LiInAs2O7 (C2) was studied in r2SCAN, where its energy above hull equals 5 meV/atom, its cohesive energy equals 4.34 eV/atom and its density equals 4.57 g/cm³.

Within r²SCAN+rVV10, Ra2AcAg5S6 (C2/m) is found to have a field gradient Vzz (Ra) of 5.17 ×10²¹ V/m², a field gradient's asymmetry (Ra) of 0.88, a field gradient Vzz (Ac) of -8.50 ×10²¹ V/m² and a field gradient's asymmetry (Ac) of 0.38.

HfSiC2 (P3m1) (-0.5% uniaxial strain along [0001]) was studied in OFR2, where its energy relative to the unstrained cell equals 0.192 meV/atom and its uniaxial stress, positive in tension equals -0.824 GPa.

Within r2SCAN, Cu4Cd2Zn (R-3) is found to have an energy of formation of -0.01 eV per atom.

Rb2HgCdCl6 (I4/m) was studied in HSE06, where its theoretical band gap equals 2.33 eV.

Sb substituting for Te in OsTe2 (Pnnm) was studied in DD-RSH-CAM (remark: further charges may be stable), where its transition level above valence band (0/-1) equals 0.01 eV and its transition level below conduction band (0/-1) equals 0.98 eV.

When SnS (Pnma) is measured, the surface electron affinity is 3.65 eV (single crystal, 300 K, XPS and IPES). The (101) surface of alpha-SnS (Pnma) (ending in Sn over Sn and S, from the bulk band edges) was studied in r²SCAN+rVV10, where its surface electron affinity equals 3.78 eV.

Cs2PaAt6 (Fm-3m) was studied in r²SCAN+rVV10, where its electrons per atom (filled shells, At 6p) equals 5.3 and its band centre from the valence band top (filled shells, At 6p) equals -2.43 eV.